First-principles data

MACE-MPA-0+D3(BJ) (machine-learned potential) run on NaPtPS4 (I4/mcm) finished: cell volume (Z = 4) = 623.8 Å³, volume per atom = 22.28 Å³
SevenNet-l3i5+D3(BJ) (machine-learned potential) run on Hf3N4 (Fd-3m) finished: cell volume = 732.3 Å³, number of atoms in the cell = 56